Computed values

At the DFT (r2SCAN) level, TaMn<sub>2</sub>Ag<sub>2</sub>S<sub>6</sub> (space group #12) shows a Mn-site μ<sub>spin</sub> magnitude (incl. SOC) of 3.97 Bohr magnetons.

At the DFT (r2SCAN) level, PuCuSrSe<sub>4</sub> (space group #11) shows a Pu-site μ<sub>spin</sub> magnitude (incl. SOC) of 4.30 Bohr magnetons and a total spin magnetic moment with spin-orbit coupling of 4.07 μB per formula unit.

According to DFT (r2SCAN), WNbTaTi (space group #35) has a Ti-site μ<sub>spin</sub> magnitude (incl. SOC) of 0.42 Bohr magnetons.

According to r2SCAN+rVV10, OsAgLi<sub>2</sub>Cl<sub>8</sub> (space group #2) has an Os-site μ<sub>spin</sub> magnitude (incl. SOC) of 1.31 Bohr magnetons.

At the DFT (r2SCAN) level, WTi<sub>2</sub>O<sub>6</sub> (space group #162) shows a Ti-site μ<sub>spin</sub> magnitude (incl. SOC) of 0.37 Bohr magnetons, a W-site μ<sub>spin</sub> magnitude (incl. SOC) of 0.53 Bohr magnetons and a total spin magnetic moment with spin-orbit coupling of 1.97 μB per formula unit.

According to DFT (r2SCAN), Rh<sub>4</sub>Pt<sub>3</sub>SrO<sub>12</sub> (space group #204) has a Pt-site μ<sub>spin</sub> magnitude (incl. SOC) of 0.18 Bohr magnetons and a total spin magnetic moment with spin-orbit coupling of 1.54 μB per formula unit.

According to DFT (r2SCAN), NpNi<sub>2</sub>K<sub>2</sub>Se<sub>4</sub> (space group #12) has a Ni-site μ<sub>spin</sub> magnitude (incl. SOC) of 1.07 Bohr magnetons, a Np-site μ<sub>spin</sub> magnitude (incl. SOC) of 3.29 Bohr magnetons and a total spin magnetic moment with spin-orbit coupling of 0.89 μB per formula unit.

According to r2SCAN+rVV10, Pu<sub>2</sub>K<sub>3</sub>Cl<sub>8</sub> (space group #65) has a Pu-site μ<sub>spin</sub> magnitude (incl. SOC) of 5.03 Bohr magnetons and a total spin magnetic moment with spin-orbit coupling of 10.73 μB per formula unit.

At the r2SCAN+U+rVV10 level, WTeBr<sub>9</sub> (space group #11) shows a W-site μ<sub>spin</sub> magnitude (incl. SOC) of 0.72 Bohr magnetons.

According to DFT (r2SCAN), ULi<sub>2</sub>N<sub>2</sub> (space group #164) has a U-site μ<sub>spin</sub> magnitude (incl. SOC) of 1.48 Bohr magnetons.

According to DFT (r2SCAN), SnScLa (space group #129) has a La-site μ<sub>spin</sub> magnitude (incl. SOC) of 0.35 Bohr magnetons, a Sc-site μ<sub>spin</sub> magnitude (incl. SOC) of 0.63 Bohr magnetons and a total spin magnetic moment with spin-orbit coupling of 1.86 μB per formula unit.

At the r2SCAN+rVV10 level, Y6CoTe5 (space group C2/m) shows a Co-site μ<sub>spin</sub> magnitude (incl. SOC) of 0.62 Bohr magnetons.

According to r2SCAN+rVV10, Bi<sub>4</sub>Pd<sub>3</sub>Ce<sub>3</sub> (space group #220) has a Ce-site μ<sub>spin</sub> magnitude (incl. SOC) of 0.86 Bohr magnetons and a total spin magnetic moment with spin-orbit coupling of 0.79 μB per formula unit.

According to r2SCAN+rVV10, PuPdI<sub>6</sub> (space group #12) has a Pu-site μ<sub>spin</sub> magnitude (incl. SOC) of 4.28 Bohr magnetons.

At the r2SCAN+U level, CeLiKI<sub>5</sub> (space group #15) shows a Ce-site μ<sub>spin</sub> magnitude (incl. SOC) of 1.02 Bohr magnetons.

At the DFT (r2SCAN) level, NpFr<sub>2</sub>O<sub>4</sub> (space group #139) shows a Np-site μ<sub>spin</sub> magnitude (incl. SOC) of 0.88 Bohr magnetons.